First-principles data

Within r2SCAN, In1 Rh4 Sc3 (R3̄m) is found to have a plasma energy of 2.1 eV, a root mean square Fermi speed of 0.39 ×10⁶ m/s, a states of both spins at Fermi level of 0.18 per eV per atom, an electron phonon coupling lambda of 0.07, a transport electron phonon coupling of 0.07 and a phonon energy below which half of the transport coupling lies of 18 meV.
Nb1 P1 (P6̄m2) was studied in r2SCAN, where its plasma energy equals 2.2 eV, its root mean square Fermi speed equals 0.40 ×10⁶ m/s, its states of both spins at Fermi level equals 0.18 per eV per atom, its electron phonon coupling lambda equals 0.09, its transport electron phonon coupling equals 0.12 and its phonon energy below which half of the transport coupling lies equals 29 meV.
Within r2SCAN, Al1 Ga1 Hf1 Zn1 (Pmmm) is found to have a plasma energy of 6.0 eV, a root mean square Fermi speed of 1.01 ×10⁶ m/s, a states of both spins at Fermi level of 0.22 per eV per atom, an electron phonon coupling lambda of 0.21, a transport electron phonon coupling of 0.23 and a phonon energy below which half of the transport coupling lies of 17 meV.
Ho1 Pt1 (Pnma) was studied in r2SCAN, where its plasma energy equals 4.1 eV, its root mean square Fermi speed equals 0.51 ×10⁶ m/s, its states of both spins at Fermi level equals 0.52 per eV per atom, its electron phonon coupling lambda equals 0.28, its transport electron phonon coupling equals 0.28 and its phonon energy below which half of the transport coupling lies equals 10 meV.
Sc2InS (R-3m) was studied in r2SCAN, where its plasma energy equals 3.8 eV, its root mean square Fermi speed equals 0.48 ×10⁶ m/s, its coupling weighted logarithmic mean phonon energy equals 14 meV, its coupling weighted root mean square phonon energy equals 21 meV, its lambda times mean square phonon energy equals 150 meV² and its phonon energy below which half of lambda lies equals 18 meV.
Mg1 Rh4 Y3 (R3̄m) was studied in r2SCAN, where its plasma energy (a) equals 4.9 eV and its plasma energy (c) equals 5.1 eV.
Pd5HgAs (P4/mmm) was studied in PBEsol + SOC, where its plasma energy (a) equals 4.9 eV and its plasma energy (c) equals 5.2 eV.
Within r2SCAN, ZrNbB4 (P6/mmm) is found to have a plasma energy of 7.0 eV, a root mean square Fermi speed of 0.90 ×10⁶ m/s, a states of both spins at Fermi level of 0.22 per eV per atom, an electron phonon coupling lambda of 0.37, a transport electron phonon coupling of 0.37 and a phonon energy below which half of the transport coupling lies of 29 meV.
Within PBEsol + SOC, Ca1 Ge2 Ir2 (I4/mmm) is found to have a plasma energy of 4.1 eV, a root mean square Fermi speed of 0.64 ×10⁶ m/s, a coupling weighted logarithmic mean phonon energy of 15 meV, a coupling weighted root mean square phonon energy of 18 meV, a lambda times mean square phonon energy of 82 meV² and a phonon energy below which half of lambda lies of 14 meV.
Within r2SCAN, hexagonal TbPdAl is found to have a plasma energy (a) of 3.1 eV and a plasma energy (c) of 5.0 eV.
Within r2SCAN, Au1 Mg3 Pt2 (P4/mmm) is found to have a plasma energy (a) of 6.3 eV and a plasma energy (c) of 7.6 eV.
Hf2TiN (Immm) was studied in PBEsol + SOC, where its plasma energy (a) equals 4.6 eV, its plasma energy (b) equals 3.0 eV and its plasma energy (c) equals 3.1 eV.